First-principles data

1. LiBa2BiO (space group P4/mmm): r²SCAN+rVV10 cell volume 138.6 Å³, number of atoms in the cell 5, volume per atom 27.71 Å³
2. Sn3Ge12Si (space group R3m): DFT-PBEsol unit cell volume (hexagonal axes) 1192 Å³, number of formula units Z 3
3. TiSnO4 (space group P21/c): MACE-MPA-0 (machine-learned potential) volume of the conventional unit cell 127.9 Å³, number of formula units Z 2
4. calcium orthostannate (Ca2SnO4) (space group Pbca): DFT-r2SCAN unit cell volume (Z = 4) 378.8 Å³, volume per atom 13.53 Å³
5. RbTlSc2S4 (space group P-6m2): PET-MAD-S 1.6+D3(BJ) (machine-learned potential) cell volume (Z = 1) 187.2 Å³
6. Rh5Cu2 (space group Immm): PET-OMAD-S (machine-learned potential) unit cell volume (14 atoms) 181.5 Å³
7. Co3Ni2 (space group R-3m): DFT-r2SCAN unit-cell volume (hexagonal axes) 159.8 Å³, number of formula units Z 3
8. Bi3Sb (space group Pm): PBE+D3 unit cell volume (4 atoms) 138.4 Å³